Calculated properties

Compound & Space group & Case & Functional & Remark & Result \\
\hline
hexagonal tantalum nitride & P6̄2m & dilute solid solution of antimony & r2SCAN & it replaces Ta; with a chemical potential of -1.69 eV for the replaced atom & heat of solution from its element 3.12 eV \\
α-lithium aluminum hydride & - & - & HSE06 & - & calculated least direct gap 6.05 eV; calculated band gap with spin-orbit coupling 5.73 eV \\
CuAu-ordered InGaSb2 & P-4m2 & - & PBEsol & - & energy relative to the R-3m structure -103.7 meV/atom \\
triclinic C₁₈H₂₀N₈O₂Pt & P1̄ & - & r²SCAN+rVV10 & - & energy above hull 191 meV/atom; cohesive energy 4.93 eV/atom; density 2.06 g/cm³; formation energy with spin-orbit coupling -0.115 eV/atom \\
hexagonal KScTe₂ (potassium scandium telluride) & P6₃/mmc & - & HSE06 & - & formation energy -1.46 eV per atom \\
hexagonal GdCuO₂ (gadolinium copper oxide) & P6₃/mmc & - & r2SCAN & - & formation energy -2.50 eV per atom \\
K11Co13O24 & P1 & - & r²SCAN+U & - & net magnetic moment 0.04 μB per atom \\
tetragonal Y₂Sc₂Si₂O & I4/mmm & - & r2SCAN & - & net magnetic moment 0.23 μB per atom \\
CoNi4Al5 & P3m1 & at 2 GPa & AM05 & - & net magnetic moment 0.11 μB per atom \\
Sr2VO3(PO4) & Cm & - & r2SCAN & - & vibrational free energy (50 K) 76 meV/atom; vibrational free energy (100 K) 73 meV/atom; vibrational free energy (200 K) 61 meV/atom; vibrational free energy (298 K) 43 meV/atom; vibrational free energy (600 K) -50 meV/atom; vibrational free energy (1000 K) -225 meV/atom \\
orthorhombic Sr₂Al₃Si (strontium aluminum silicide) & Pmm2 & - & r2SCAN & - & shear modulus 39.7 GPa; Young's modulus 93.8 GPa; Poisson ratio 0.18; density 2.95 g/cm³; hydrostatic bulk modulus 46.7 GPa; universal anisotropy index 0.42 \\
tetragonal Mg₆MnVO₈ (magnesium manganese vanadium oxide) & P4/mmm & - & r²SCAN+U & - & distance to the next valence band of its spin 0.14 eV \\
monoclinic Rb₂HgFeBr₆ (rubidium mercury iron bromide) & C2/m & - & HSE06 & - & calculated band gap 1.77 eV \\
triclinic C₈H₉NO₂S & P1̄ & - & r²SCAN+rVV10 & - & electron mass (at 9° from b) 1.7 m_e; electron mass (at 7° from [10−1]) 5.1 m_e; electron mass (at 20° from [1−11]) 17 m_e \\
BiMg2GaO6 & R3 & - & r2SCAN & - & strongest Raman line 640 cm-1; strongest Raman line percent of area 58; strongest Raman line efficiency 1600 ×10⁻⁹ per cm per sr; total Raman efficiency 2800 ×10⁻⁹ per cm per sr; mean electronic permittivity 4.60 \\
Tl2CdGeSe4 & I-42m & - & r²SCAN+rVV10 & - & electron mass (in the ab plane) 0.52 m_e; electron mass (along c) 0.67 m_e \\
orthorhombic ZrNb₂Ru₅B₂ (zirconium niobium ruthenium boride) & Cmmm & - & r2SCAN & - & states at the Fermi level per eV per atom of its element (Zr 4d) 0.21; states at the Fermi level per eV per atom of its element (Nb 4d) 0.33; states at the Fermi level per eV per atom of its element (Ru 4d) 0.19; states at the Fermi level per eV per atom of its element (B 2p) 0.093 \\
orthorhombic Hf₂ZrCo₄Si₄ (hafnium zirconium cobalt silicide) & Immm & - & r2SCAN & - & shear modulus 124 GPa; Young's modulus 305 GPa; Poisson ratio 0.23; density 8.70 g/cm³; hydrostatic bulk modulus 187 GPa; universal anisotropy index 0.13 \\
BaGd2Te4 & Pnma & at 300 K & r²SCAN+rVV10 & - & median free path (heat carriers) 26 nm; median speed (heat carriers) 1.5 km/s; median lifetime (heat carriers) 14 ps \\
cubic Fr₂TcBr₆ (francium technetium bromide) & Fm3̄m & - & r²SCAN+rVV10 & - & mean field temperature 13 K; Curie Weiss temperature -39 K; magnon bandwidth 4.5 meV; fastest magnon speed 3.7 km/s \\
film of NbTe₂(201̄) [C2/m] on Ta(110) [Im3̄m] & - & - & r²SCAN+rVV10 & - & work of separation 1.92 J/m²; shortest distance across 2.73 Å; contact potential 0.0437 eV \\
tetragonal Mg₃In₂Sn intermetallic & P4/mmm & - & r2SCAN & - & bulk modulus 48 GPa \\
tetragonal BeZn₂CdS₄ (beryllium zinc cadmium sulfide) & P4̄2m & at the lattice parameters of BeZn₂CdSe₄ & PBEsol & - & lowest optical phonon at the zone centre (negative if imaginary) 75.53 cm⁻¹; mean electronic relative permittivity 6.074; long-wavelength refractive index (mean over directions) 2.465; birefringence (extraordinary less ordinary index) -0.016 \\
tetragonal AgCu₂GeTe₄ & I4̄2m & - & r²SCAN+rVV10 & - & net magnetic moment 0.00 μB per atom \\